Computed values

1. La2YS3 (P-3m1): r²SCAN Fermi-level density of states 0.53 per eV per atom
2. NdRh₂Si₂ (I4/mmm): r²SCAN Fermi-level density of states 0.49 per eV per atom
3. Sc6SiAs2Se3 (C2/m): r²SCAN Fermi-level density of states 0.32 per eV per atom
4. La$_2$Cu$_3$Au (Fmmm): r²SCAN Fermi-level density of states 0.58 per eV per atom
5. LaY$_2$Ru (Cmcm): r²SCAN Fermi-level density of states 0.96 per eV per atom
6. Ca$_4$LaIn$_5$ (P4/mmm): r²SCAN Fermi-level density of states 0.49 per eV per atom
7. YMg$_2$Ni$_2$ (I4/mmm): r²SCAN Fermi-level density of states 0.62 per eV per atom
8. Cu$_3$Sn (R$\bar{3}$m): r²SCAN Fermi-level density of states 0.26 per eV per atom
9. FeAgZn$_2$ (P4/mmm): r²SCAN Fermi-level density of states 0.40 per eV per atom
10. V$_4$CAs$_2$N (P$\bar{3}$m1): r²SCAN Fermi-level density of states 0.66 per eV per atom
11. BaZnBiF (P4/nmm): r2SCAN+rVV10 Fermi-level density of states 0.074 per eV per atom
12. TmSnGe (Cmcm): r²SCAN Fermi-level density of states 0.39 per eV per atom
13. TiNbS4 (C2/m): r2SCAN+rVV10 Fermi-level density of states 0.39 per eV per atom
14. FePd$_2$Pt (P4/mmm): r²SCAN Fermi-level density of states 0.67 per eV per atom
15. WRh6Pt (C2/m): r²SCAN Fermi-level density of states 1.18 per eV per atom
16. Cr3Mn3B8 (Pmm2): r²SCAN Fermi-level density of states 0.41 per eV per atom